- triclinic Pt2Rh6Ru3 in P-1: DFT (r2SCAN) ΔHf 0.00 eV atom⁻¹
- triclinic C9H10N3O9Sm in P-1: r2SCAN+rVV10 electron occupation of the 5d subshell per samarium atom 1.2, centre of gravity of the occupied Sm 5d states with respect to the top of the valence band -4.16 eV, electron occupation of the 2p subshell per carbon atom 2.5, centre of gravity of the occupied C 2p states with respect to the top of the valence band -5.01 eV, electron occupation of the 2p subshell per oxygen atom 4.8, centre of gravity of the occupied O 2p states with respect to the top of the valence band -3.49 eV
- orthorhombic Nb3AgO8 in Ibam, C_O, Wyckoff position 8j (0.01, 0.17, 0): r2SCAN with HSE06 band edges (remark: further charges may be stable) no-phonon line energy for hole trapping by the defect in charge state -2 1.82 eV, relaxation energy for hole capture in charge state -2 0.51 eV, mean phonon energy of the q → q + 1 hole-capture transition with q = -2 60 meV, lower bound to the Huang-Rhys S factor for hole capture at a centre in charge state -2 8.4, classical hole capture barrier from the configuration coordinate diagram (initial charge -2) 0.84 eV, emission peak energy for radiative hole capture in charge state -2 1.31 eV
- rhombohedral Hf4NH5 in R-3m: DFT (r2SCAN) cell volume per atom 10.0 A^3/atom
- orthorhombic V3MgO7 in Pnma: r2SCAN+U calculated Eg 2.23 eV
- zinc aluminum tungsten magnesium oxide glass (Zn0.63Al0.22W0.1Mg0.05O1.31): r2SCAN+rVV10 (remark: a learned potential made the glass) average Born effective charge of Al 2.81 e, average Born effective charge of Mg 2.12 e, average Born effective charge of O -2.00 e, average Born effective charge of W 5.50 e, average Born effective charge of Zn 2.13 e
- orthorhombic SnHf3B in Cmcm: DFT (r2SCAN) ε″ (interband, 0.5 eV) 30, ε″ (interband, 0.75 eV) 18, ε″ (interband, 1 eV) 16, ε″ (interband, 1.25 eV) 17, ε″ (interband, 1.5 eV) 16, ε″ (interband, 2 eV) 17
- orthorhombic RhAsTe in Pca2_1: hybrid DFT (HSE06) ΔHf -0.73 eV atom⁻¹
- tetragonal CdAg2O4 in I4_1/a, electrons as charge carriers: r2SCAN with spin–orbit coupling (remark: The undoped crystal's own electrons and holes change the coefficient by 10 μV/K or more up to 10¹⁹ per cm³ at 900 K, and the second set's often at heavier doping and lower temperature too. Those values hang on the gap, and on giving electrons and holes the same relaxation time. r2SCAN usually makes a gap too narrow. HSE06 gives these bands a gap of 2.15 eV) S (300 K, doping 1e+18 cm⁻³) -617 μV/K, S (300 K, doping 1e+19 cm⁻³) -419 μV/K, S (300 K, doping 1e+20 cm⁻³) -224 μV/K, S (300 K, doping 1e+21 cm⁻³) -67 μV/K
- β-calcium metasilicate in P-1, V_O, Wyckoff position 2i (0.24, 0.63, 0.52): r2SCAN with HSE06 band edges trap level Et − Ev (0/2+) 3.19 eV, trap depth Ec − Et (0/2+) 3.48 eV, trap level Et − Ev (-/0) 6.45 eV, trap depth Ec − Et (-/0) 0.21 eV
- tetragonal Zn2SeTe in I-42d: DFT (r2SCAN) ρ 5.487 g/cm³, mean distance to the closest neighbouring atom 2.512 Å, a-axis length 5.890 Å, c lattice constant 11.77 Å, mean distance d_avg of the 4 nearest atoms from the Zn site 2.552 Å
- rhombohedral Pt2RbS3 in R-3m, evaluated at temperature T = 600 K: DFT (r2SCAN) median heat-carrier MFP 7.0 nm, median heat-carrier speed 1.7 km s⁻¹, median heat-carrier lifetime 4.4 ps